Calculated properties

compound & symmetry & system & theory & remark & energy relative to the Pmm2 ordering with 60% unlike pairs [meV/atom] \\
\hline
InGaAlN3 & No. 115 & Pmm2 order with 40% unlike pairs & DFT (PBEsol) & doubtful: a label or description may not fit the structure that was computed & 3.380 \\